First-principles data

Formula & Symmetry & Method & Result \\
\hline
ZrSnSe2Te2 & P2/m & PBE+D3(BJ) & cell volume V 171.8 Å³; number of formula units Z 1; volume per atom 28.64 Å³ \\
hexagonal ordered Zr$_{2}$Se$_{0.5}$S$_{0.5}$ & P-6m2 & DFT-PBEsol & cell volume V 122.6 Å³; number of atoms in the cell 6; volume per atom 20.43 Å³ \\